{"formula": "tetragonal TaNb2Ir3", "sg": "P4/mmm, tetragonal", "xc": "DFT-r2SCAN", "real relative permittivity (n² − k²) at 633 nm": 15, "ε″(633 nm)": 21}
{"formula": "orthorhombic LaZnAl2", "sg": "Pnma, orthorhombic", "xc": "DFT-r2SCAN", "real relative permittivity (n² − k²) at 633 nm": 5.0, "ε″(633 nm)": 22}
{"formula": "tetragonal WMo9", "sg": "P4/mmm, tetragonal", "xc": "DFT-r2SCAN", "real relative permittivity (n² − k²) at 633 nm": 3.7, "ε″(633 nm)": 31}
{"formula": "Y4CuIn", "sg": "P21/m", "xc": "DFT-r2SCAN", "real relative permittivity (n² − k²) at 633 nm": -1.8, "ε″(633 nm)": 17}
{"formula": "rhombohedral AgIn3Sn2S8", "sg": "R3m, rhombohedral", "xc": "DFT-r2SCAN", "real relative permittivity (n² − k²) at 633 nm": 9.0, "ε″(633 nm)": 2.4}
{"formula": "tetragonal La2NiZnC", "sg": "P4/mmm, tetragonal", "xc": "DFT-r2SCAN", "real relative permittivity (n² − k²) at 633 nm": -3.5, "ε″(633 nm)": 15}
{"formula": "orthorhombic Ta2Ni2Ga", "sg": "Cmmm, orthorhombic", "xc": "DFT-r2SCAN", "real relative permittivity (n² − k²) at 633 nm": 3.4, "ε″(633 nm)": 23}
{"formula": "SrPd8Cu4", "sg": "I4/mmm", "xc": "DFT-r2SCAN", "real relative permittivity (n² − k²) at 633 nm": -3.2, "ε″(633 nm)": 19}
{"formula": "tetragonal Y4CON2", "sg": "I4/mmm, tetragonal", "xc": "DFT-r2SCAN", "real relative permittivity (n² − k²) at 633 nm": 6.4, "ε″(633 nm)": 5.3}
{"formula": "tetragonal Ta3VMo4", "sg": "P4/mmm, tetragonal", "xc": "DFT-r2SCAN", "real relative permittivity (n² − k²) at 633 nm": -1.8, "ε″(633 nm)": 19}
{"formula": "tetragonal EuPt2Si2", "sg": "I4/mmm, tetragonal", "xc": "DFT-r2SCAN", "real relative permittivity (n² − k²) at 633 nm": -8.4, "ε″(633 nm)": 11}
{"formula": "monoclinic BaCa2LaTe4", "sg": "P2/m, monoclinic", "xc": "r2SCAN+rVV10", "real relative permittivity (n² − k²) at 633 nm": 5.0, "ε″(633 nm)": 0.59}
{"formula": "monoclinic TiPd3Zn", "sg": "C2/c, monoclinic", "xc": "DFT-r2SCAN", "real relative permittivity (n² − k²) at 633 nm": -0.89, "ε″(633 nm)": 21}
{"formula": "LiAm2O3", "sg": "Immm", "xc": "DFT-r2SCAN", "real relative permittivity (n² − k²) at 633 nm": 2.3, "ε″(633 nm)": 3.9}
{"formula": "Zn16Al13", "sg": "I-43m", "xc": "DFT-r2SCAN", "real relative permittivity (n² − k²) at 633 nm": -52, "ε″(633 nm)": 29}
{"formula": "orthorhombic LaRh3Ge2", "sg": "Imma, orthorhombic", "xc": "DFT-r2SCAN", "real relative permittivity (n² − k²) at 633 nm": 1.0, "ε″(633 nm)": 22}
{"formula": "tetragonal Co2NiRh5", "sg": "I4/mmm, tetragonal", "xc": "DFT-r2SCAN", "real relative permittivity (n² − k²) at 633 nm": -22, "ε″(633 nm)": 33}
{"formula": "B20 RhGe", "sg": "P213, cubic", "xc": "DFT-r2SCAN", "real relative permittivity (n² − k²) at 633 nm": 19, "ε″(633 nm)": 15}
{"formula": "orthorhombic Mg2Rh3Ga", "sg": "Cmmm, orthorhombic", "xc": "DFT-r2SCAN", "real relative permittivity (n² − k²) at 633 nm": -2.8, "ε″(633 nm)": 14}
{"formula": "tetragonal MgZr2", "sg": "I4/mmm, tetragonal", "xc": "DFT-r2SCAN", "real relative permittivity (n² − k²) at 633 nm": -2.5, "ε″(633 nm)": 23}
{"formula": "tetragonal FePd4Cu5", "sg": "P4/mmm, tetragonal", "xc": "DFT-r2SCAN", "real relative permittivity (n² − k²) at 633 nm": -7.2, "ε″(633 nm)": 21}
{"formula": "Ca3Pd2Au9", "sg": "Immm", "xc": "DFT-r2SCAN", "real relative permittivity (n² − k²) at 633 nm": -2.5, "ε″(633 nm)": 13}
{"formula": "tetragonal La2Ni4GeAs3", "sg": "P-4m2, tetragonal", "xc": "DFT-r2SCAN", "real relative permittivity (n² − k²) at 633 nm": 1.7, "ε″(633 nm)": 14}
{"formula": "rhombohedral Sc2MgC", "sg": "R-3m, rhombohedral", "xc": "DFT-r2SCAN", "real relative permittivity (n² − k²) at 633 nm": 4.0, "ε″(633 nm)": 15}
{"formula": "V3Cr3B4", "sg": "Amm2", "xc": "DFT-r2SCAN", "real relative permittivity (n² − k²) at 633 nm": 3.9, "ε″(633 nm)": 27}
{"formula": "cubic CuZnSb", "sg": "F-43m, cubic", "xc": "DFT-r2SCAN", "real relative permittivity (n² − k²) at 633 nm": 19, "ε″(633 nm)": 22}
{"formula": "orthorhombic ScHfRh4Si2", "sg": "Amm2, orthorhombic", "xc": "DFT-r2SCAN", "real relative permittivity (n² − k²) at 633 nm": 10, "ε″(633 nm)": 20}
{"formula": "tetragonal Zr2CrCoIr2Al2", "sg": "P-4m2, tetragonal", "xc": "DFT-r2SCAN", "real relative permittivity (n² − k²) at 633 nm": 14, "ε″(633 nm)": 17}
{"formula": "orthorhombic Ti3Ru4Ge", "sg": "Pmmm, orthorhombic", "xc": "DFT-r2SCAN", "real relative permittivity (n² − k²) at 633 nm": 24, "ε″(633 nm)": 35}
{"formula": "monoclinic Ca3Pd3Al8", "sg": "C2/m, monoclinic", "xc": "DFT-r2SCAN", "real relative permittivity (n² − k²) at 633 nm": -5.6, "ε″(633 nm)": 23}
{"formula": "rhombohedral BaRhZnIn", "sg": "R3m, rhombohedral", "xc": "DFT-r2SCAN", "real relative permittivity (n² − k²) at 633 nm": -12, "ε″(633 nm)": 14}
{"formula": "tetragonal La2Ni4Sn3Sb", "sg": "P-4m2, tetragonal", "xc": "DFT-r2SCAN", "real relative permittivity (n² − k²) at 633 nm": -0.68, "ε″(633 nm)": 14}